{"formula": "amorphous Co42Fe27Ta18Ni13", "xc": "r²SCAN", "remark": "a learned potential made the glass", "vibrational entropy S_vib at 300 K [k_B per atom]": 3.80, "E_ZPE [meV/atom]": 34.0}
{"formula": "PtCaSi2", "sg": "No. 63", "xc": "r²SCAN", "E above hull [meV/atom]": 29, "cohesive energy per atom [eV/atom]": 5.11, "D(E_F) [per eV per atom]": 0.29, "Sommerfeld parameter γ from the bare DOS at E_F [mJ/(mol K²)]": 2.76, "density [g/cm^3]": 6.67, "spin-orbit-corrected formation energy per atom [eV/atom]": -0.834}